Calculated properties

* Ta4InC2As [P-6m2]: DFT (r2SCAN) Im ε_inter at ħω = 0.5 eV 56, Im ε_inter at ħω = 0.75 eV 28, Im ε_inter at ħω = 1 eV 31, Im ε_inter at ħω = 1.25 eV 28, Im ε_inter at ħω = 1.5 eV 19, Im ε_inter at ħω = 2 eV 18
* orthorhombic Ca₂AuN [No. 63]: r2SCAN+SOC (remark: The undoped crystal's own electrons and holes change the coefficient by 10 μV/K or more up to 10²⁰ per cm³ at 300 K, up to 10²⁰ at 600 K and up to 10²¹ at 900 K, and the second set's often at heavier doping and lower temperature too. Those values, of which some even have their sign reversed, hang on the overlap, and on giving electrons and holes the same relaxation time. r2SCAN can close a real gap. HSE06 gives these bands no gap) conductivity-to-relaxation-time ratio (undoped, a direction, 300 K) 45 ×10¹⁸ per Ω m s, conductivity-to-relaxation-time ratio (undoped, a direction, 600 K) 73 ×10¹⁸ per Ω m s, conductivity-to-relaxation-time ratio (undoped, a direction, 900 K) 100 ×10¹⁸ per Ω m s, intrinsic σ/τ along b at room temperature 0.69 ×10¹⁸ per Ω m s, intrinsic σ/τ along b at 600 K 0.93 ×10¹⁸ per Ω m s, intrinsic σ/τ along b at 900 K 1.4 ×10¹⁸ per Ω m s
* cubic La₃InB [No. 221]: DFT (r2SCAN) density of states at the Fermi energy 1.05 per eV per atom
* BeWO4 [I41/amd]: hybrid DFT (HSE06) E_form -2.25 eV atom⁻¹
* hexagonal close-packed yttrium: DFT (r2SCAN) Δa/a0 in percent at a ΔV/V0 of 1% 0.31, Δc/c0 in percent at a ΔV/V0 of 1% 0.38
* cubic CaZrF6 [Fm-3m], +1.6% biaxial strain in the (001) plane: DFT-PBEsol lowest ω_opt(Γ) (< 0 if imaginary) 50.91 cm-1, average electronic part of the relative permittivity 1.968, directionally averaged long-wavelength refractive index 1.403, optical anisotropy Δn (ne − no) 0.000
* 2H-aluminium nitride, interstitial silver atom: r2SCAN with HSE06 band edges acceptor level (0/-) above Ev 4.88 eV, acceptor level (0/-) below Ec 0.72 eV
* non-crystalline In₂O₃-ZnO-GeO₂ (molar ratio 22:43.9:34.1): r2SCAN+rVV10 (remark: a learned potential made the glass) vibrational specific heat (harmonic, T = 100 K) 0.198 kJ/(kg K), vibrational specific heat (harmonic, T = 150 K) 0.284 kJ/(kg K), vibrational specific heat (harmonic, T = 200 K) 0.349 kJ/(kg K), vibrational specific heat (harmonic, T = 250 K) 0.398 kJ/(kg K), vibrational specific heat (harmonic, T = 300 K) 0.434 kJ/(kg K), vibrational specific heat (harmonic, T = 400 K) 0.480 kJ/(kg K)
* DyAlO3 [Pnma]: DFT (r2SCAN) conduction-band density-of-states effective mass 3.0 mₑ, electron effective density of states (Nc) at room temperature 1.3e+20 cm^-3, energy offset of the second conduction band from the first 0.16 eV, hole effective mass 2.3 mₑ, m*_DOS,h 3.4 mₑ, hole effective density of states (Nv) at room temperature 1.5e+20 cm^-3
* orthorhombic Sc₆Au₅Ag [No. 65], (010)-oriented surface, slab thickness = 14.3 Å: DFT-PBEsol electron work function 3.70 eV
* monoclinic Cd₂Zn₂Te₃S [No. 5]: phonons at Γ and the response to a field (r2SCAN+rVV10) static dielectric constant used in AMSET 10.5, effective polar-optical-phonon (POP) energy 25 meV
* monoclinic Zn₂SO [No. 6]: DFT-PBEsol calculated band gap 0.89 eV [experiment: ZnO0.5S0.5 (alloy): band gap 2.6 eV (films by pulsed laser deposition and ALD)]